Computed values

At the r²SCAN+U level, CoIrAsO6 in P-31c shows a magnetisation of 0.12 T and a spin polarisation at Fermi level of 100 %.

At the r²SCAN+rVV10 level, BaPbSn₂Se₄ in P2/m shows an electron density of states mass of 0.28 m_e, an effective density of conduction states at 300 K of 3.6e+18 per cm³, a distance to the next conduction band of 0.24 eV, a hole mass of 0.13 m_e, a hole density of states mass of 0.17 m_e and an effective density of valence states at 300 K of 1.8e+18 per cm³.

At the r²SCAN level, GeSiO4 in P3121 shows a mean Bader charge (Ge) of 2.61 e, a mean Bader charge (Si) of 3.35 e and a mean Bader charge (O) of -1.49 e.

At the HSE06 level, Cs₂BaCdAs₂ in C2 shows an energy relative to the P-4m2 order of -7.272 meV/atom.

According to r²SCAN+rVV10, LiBaScCl₆ in P-31c has a field gradient Vzz (Cl) of 4.88 ×10²¹ V/m², a field gradient's asymmetry (Cl) of 0.47, a quadrupole coupling size (Cl) of 9.64 MHz and a highest NQR line (Cl) of 5.00 MHz.

According to r²SCAN, PdAg₂Au₈ in C2/m has a mean interband ε2 from 800 to 2500 nm of 12.

According to r²SCAN, Hf₈RhCu₃ in P4/mmm has an absorption of a small sphere in water (400 to 700 nm) of 13 μm²/μm³ and an absorption of a small sphere in water (700 to 1350 nm) of 5.4 μm²/μm³.

At the r²SCAN+rVV10 level, PbInPuCl₆ in P-31c shows a site moments (Pu) of 4.71 μB.

At the r²SCAN+rVV10 shifted to the HSE06 gap level, CsTl2NbSe4 in I222 shows a refractive index at long wavelengths of 2.84, an electronic permittivity of 8.08, a refractive index at 589 nm of 3.10, a birefringence at long wavelengths of 0.181, a birefringence at 589 nm of 0.863 and an onset of direct absorption at 1 per μm of 0.76 eV.

At the r²SCAN+rVV10 level, MgZrI₆ in P-31c shows a formation energy of -1.12 eV per atom.

According to r²SCAN, BaLa₄Ag₅ in P4/mmm has a colour CIELAB (L*) of 75, a colour CIELAB (a*) of -5, a colour CIELAB (b*) of 7 and a colour CIELAB (C*) of 9.

According to r²SCAN, Fe₂CoRhN in P4/mmm has a log moment slope with log volume of 0.43 and a hydrostatic bulk modulus of 218 GPa.